{"compound": "BiSc2SbO8", "space_group": "P2", "method": "r²SCAN+rVV10", "bulk modulus [GPa]": 169}
{"compound": "Cd₅BeS₄Se₂", "space_group": "Pmm2", "method": "DFT-PBEsol", "bulk modulus [GPa]": 61}
{"compound": "Hf₂Al₄C₅", "space_group": "R-3m", "method": "DFT (r2SCAN)", "bulk modulus [GPa]": 198}
{"compound": "La2RuRhP2O2", "space_group": "P-4m2", "method": "DFT (r2SCAN)", "bulk modulus [GPa]": 116}
{"compound": "HfZrOs2", "space_group": "Fm-3m", "method": "DFT (r2SCAN)", "bulk modulus [GPa]": 228}
{"compound": "MgCoGa", "space_group": "I4mm", "method": "DFT-PBEsol", "bulk modulus [GPa]": 89}
{"compound": "CaLaZn₂Si₂", "space_group": "P-3m1", "method": "DFT (r2SCAN)", "bulk modulus [GPa]": 68}
{"compound": "AgInHfS₃", "space_group": "Cmcm", "method": "DFT (r2SCAN)", "bulk modulus [GPa]": 53}
{"compound": "Cr4InGaC2", "space_group": "P-6m2", "method": "DFT (r2SCAN)", "bulk modulus [GPa]": 121}
{"compound": "Pd₂CuSn", "space_group": "Fm-3m", "method": "DFT (r2SCAN)", "bulk modulus [GPa]": 159}
{"compound": "Ta6S", "space_group": "P-1", "method": "DFT (r2SCAN)", "bulk modulus [GPa]": 206}
{"compound": "BaRhIn₅", "space_group": "P4/mmm", "method": "DFT (r2SCAN)", "bulk modulus [GPa]": 54}
{"compound": "Sc₃NiAl₂C", "space_group": "Fd-3m", "method": "DFT (r2SCAN)", "bulk modulus [GPa]": 122}
{"compound": "Al9Si2O16(BO3)", "space_group": "Cm", "method": "DFT (r2SCAN)", "bulk modulus [GPa]": 173}
{"compound": "YCu₂Ge₂", "space_group": "I4/mmm", "method": "DFT (r2SCAN)", "bulk modulus [GPa]": 111}
{"compound": "InS", "space_group": "P6₃/mmc", "method": "r²SCAN+rVV10", "bulk modulus [GPa]": 30}
{"compound": "ThB₄O₈", "space_group": "C2/c", "method": "DFT (r2SCAN)", "bulk modulus [GPa]": 168}
{"compound": "La₃Fe₂Al₃", "space_group": "C2/m", "method": "DFT (r2SCAN)", "bulk modulus [GPa]": 55}
{"compound": "Ta₁₂WO₃₃", "space_group": "C2", "method": "DFT (r2SCAN)", "bulk modulus [GPa]": 190}
{"compound": "Hf₄C₂BiAs", "space_group": "P-6m2", "method": "DFT (r2SCAN)", "bulk modulus [GPa]": 151}
{"compound": "Y₄InS₃", "space_group": "I4/mmm", "method": "PET-OMat-S (machine-learned potential)", "bulk modulus [GPa]": 72}
{"compound": "Ca₄LaTe₅", "space_group": "I4/mmm", "method": "DFT (r2SCAN)", "bulk modulus [GPa]": 44}
{"compound": "Sc₆ZnAl₃", "space_group": "P2₁/m", "method": "DFT (r2SCAN)", "bulk modulus [GPa]": 74}
{"compound": "La₄GeSb₂Te", "space_group": "P2/m", "method": "r²SCAN+rVV10", "bulk modulus [GPa]": 58}
{"compound": "C₁₆H₃₂O₄", "space_group": "P-1", "method": "r²SCAN+rVV10", "bulk modulus [GPa]": 11}
{"compound": "Ti4SnSbN2", "space_group": "P-6m2", "method": "DFT (r2SCAN)", "bulk modulus [GPa]": 150}
{"compound": "La₄Ir₂Cl", "space_group": "R-3m", "method": "r²SCAN+D4", "bulk modulus [GPa]": 37}
{"compound": "TmZn", "space_group": "Pm-3m", "experiment": "bulk modulus = 70.7 GPa (300 K)", "method": "DFT (r2SCAN)", "bulk modulus [GPa]": 72}
{"compound": "Cu₄O₂(SeO₄)F₂", "space_group": "C2", "method": "r²SCAN+U", "bulk modulus [GPa]": 56}
{"compound": "La2Ir4GeP3", "space_group": "P-4m2", "method": "DFT (r2SCAN)", "bulk modulus [GPa]": 182}
{"compound": "ordered In₀.₅Al₀.₅S", "space_group": "C2/m", "method": "r²SCAN+rVV10", "bulk modulus [GPa]": 32}
{"compound": "ordered Rb₀.₂₅K₀.₂₅Li₀.₅MnAs", "space_group": "Pmma", "method": "DFT (r2SCAN)", "bulk modulus [GPa]": 31}